{"formula": "Sn3Si5", "sg": "#215", "xc": "DFT (PBEsol)", "unit cell volume [Å³]": 203.2, "number of formula units Z": 1}
{"formula": "In3AlCl6", "sg": "Cmc21", "xc": "r2SCAN+rVV10", "cell volume [Å³]": 1244, "number of formula units Z": 4, "volume per atom [Å³]": 31.10}
{"formula": "KCdInAs2", "sg": "#119", "xc": "r2SCAN+rVV10", "unit cell volume [Å³]": 273.1, "number of atoms in the cell": 10}
{"formula": "MoCr2Si6", "sg": "#21", "xc": "MACE-MPA-0 (machine-learned potential)", "unit-cell volume (Z = 2) [Å³]": 226.5}
{"formula": "PdIr3GeSi", "sg": "#51", "xc": "DFT (PBE)", "volume of the conventional unit cell (12 atoms) [Å³]": 175.0, "volume per atom [Å³]": 14.59}
{"formula": "LiAu2ZnAl", "sg": "#156", "xc": "HSE06 hybrid DFT", "volume of the unit cell [Å³]": 85.37, "number of atoms in the cell": 5, "volume per atom [Å³]": 17.07}
{"formula": "Mg2LaPO2", "sg": "#139", "xc": "SevenNet-l3i5 (machine-learned potential)", "volume of the unit cell (Z = 2) [Å³]": 200.1}
{"formula": "SnGe3Se4", "sg": "Pmmm", "xc": "rSCAN", "unit cell volume [Å³]": 187.9, "number of formula units Z": 1}
{"formula": "NiAs-type palladium antimonide", "xc": "DFT (PBEsol)", "unit cell volume (4 atoms) [Å³]": 80.64}
{"formula": "Ga5As3Se3", "sg": "#25", "xc": "r2SCAN meta-GGA", "conventional cell volume (11 atoms) [Å³]": 264.5}
{"formula": "TaRuN2", "sg": "#187", "xc": "SCAN", "conventional cell volume [Å³]": 41.89, "number of formula units Z": 1, "volume per atom [Å³]": 10.47}
{"formula": "CsNa2FeAs2", "sg": "#12", "xc": "r2SCAN meta-GGA", "unit cell volume [Å³]": 652.3, "number of atoms in the cell": 24}
{"formula": "TiPt4Te6Se4", "sg": "P3m1", "xc": "rev-vdW-DF2", "cell volume V (Z = 1) [Å³]": 355.8, "volume per atom [Å³]": 23.72}
{"formula": "LuCo4Ge2", "sg": "#136", "xc": "r2SCAN meta-GGA", "unit cell volume (14 atoms) [Å³]": 192.5}
{"formula": "CrGaF6", "sg": "#147", "xc": "DFT (PBEsol)", "volume of the unit cell (Z = 3) [Å³]": 280.2}
{"formula": "In3AlB2N6", "sg": "#8", "xc": "DFT-LDA", "unit-cell volume [Å³]": 283.7, "number of atoms in the cell": 24, "volume per atom [Å³]": 11.82}
{"formula": "LiAgBeF4", "sg": "#82", "xc": "r2SCAN+rVV10", "unit-cell volume [Å³]": 163.8, "number of formula units Z": 2}
{"formula": "platinum monogermanide (PtGe)", "sg": "#194", "xc": "r2SCAN meta-GGA", "unit cell volume (Z = 2) [Å³]": 68.52}
{"formula": "SnMoO4", "sg": "I41md", "xc": "DFT (PBEsol)", "remark": "not the ground state", "volume of the unit cell (24 atoms) [Å³]": 281.9}
{"formula": "TiS2", "sg": "R3m", "xc": "r2SCAN+rVV10", "volume of the conventional unit cell (hexagonal axes, Z = 3) [Å³]": 174.7}
{"formula": "K2S2O5", "sg": "#11", "xc": "HSE06 hybrid DFT", "cell volume [Å³]": 328.4, "number of atoms in the cell": 18}
{"formula": "VTcBr6", "sg": "#157", "xc": "r2SCAN+U+rVV10", "cell volume V [Å³]": 224.5, "number of formula units Z": 1, "volume per atom [Å³]": 28.06}
{"formula": "ErFe4Al9Si6", "sg": "P42/nmc", "xc": "r2SCAN meta-GGA", "unit cell volume (80 atoms) [Å³]": 1109, "volume per atom [Å³]": 13.86}
{"formula": "Ta3Y2S6", "sg": "#155", "xc": "r2SCAN meta-GGA", "volume of the conventional unit cell (hexagonal axes) [Å³]": 624.5, "number of atoms in the cell": 33, "volume per atom [Å³]": 18.92}